{"compound": "MgWRh2", "space_group": "P4/mmm, no. 123", "system": "+3% equibiaxial strain in (100)", "method": "r²SCAN+SOC", "V/N [Å^3/atom]": 15.4}
{"compound": "C7H3CdNO4", "space_group": "P21/c, no. 14", "method": "r²SCAN+rVV10", "V/N [Å^3/atom]": 10.4}
{"compound": "Pb3CdTe2S2", "space_group": "Pmmm", "method": "HSE06", "V/N [Å^3/atom]": 29.4}
{"compound": "PrInSe2", "space_group": "Amm2, no. 38", "method": "PET-OMat-S (machine-learned potential)", "V/N [Å^3/atom]": 26.4}
{"compound": "CrCo4Ga3", "space_group": "P4/mmm, no. 123", "system": "under an applied pressure of 16 GPa", "method": "r2SCAN", "V/N [Å^3/atom]": 10.8}
{"compound": "LaPdSn2", "space_group": "Cmcm, no. 63", "method": "r2SCAN", "V/N [Å^3/atom]": 25.4}
{"compound": "PtF3", "space_group": "R-3, no. 148", "method": "r2SCAN", "V/N [Å^3/atom]": 13.4}
{"compound": "TiSi3C4", "space_group": "P3m1, no. 156", "method": "r2SCAN", "V/N [Å^3/atom]": 11.0}
{"compound": "Li5H4", "space_group": "P-3m1", "method": "r²SCAN+rVV10", "V/N [Å^3/atom]": 9.2}
{"compound": "PbMoF6", "space_group": "R-3, no. 148", "method": "r2SCAN", "remark": "doubtful: it relaxed to a cell whose proportions differ from the given one's by over 8%", "V/N [Å^3/atom]": 16.8}
{"compound": "GaPSSe3", "space_group": "P1, no. 1", "method": "LDA", "V/N [Å^3/atom]": 23.4}
{"compound": "Y5Sn4", "space_group": "Pnma", "method": "r2SCAN", "V/N [Å^3/atom]": 28.4}